crystal	symmetry	theory	hyperbolic bandwidth [eV]	average interband ε₂ between 800 and 2500 nm
Mg₂Ir₂In	Immm	DFT-r2SCAN	0.00	22
Ti₅NbNi₄	P4/mmm	DFT-r2SCAN	0.00	51
SrAu₃Al₂	Cmcm	DFT-r2SCAN	0.00	35
Sc₂RhCuAl₄	Amm2	DFT-r2SCAN	0.00	33
La₃Ni₂In₇	Cmmm	DFT-r2SCAN	0.00	40
Au4GaSn2Sb	P2/m	DFT-r2SCAN	0.00	39
Sr2Ag5Al3	Ibam	DFT-r2SCAN	0.00	48
YAg₃Ga	Pmmn	DFT-r2SCAN	0.00	38
Y₃Al₅	Cmcm	DFT-r2SCAN	0.00	37
Pd₇InP₂Te₂	I4/mmm	DFT-r2SCAN	0.30	40
Sc₂Mg₂Hf	I4/mmm	DFT-r2SCAN	0.00	41
Ag₅Al₃	Fmm2	DFT-r2SCAN	0.00	40
Nb₆O	C2/m	DFT-r2SCAN	0.00	51
Pd₈GeBi₂	Immm	DFT-r2SCAN	0.00	36
LaPtIn6	P4/mmm	DFT-r2SCAN	0.00	40
LaRhPdGa₂	I-4m2	DFT-r2SCAN	0.00	33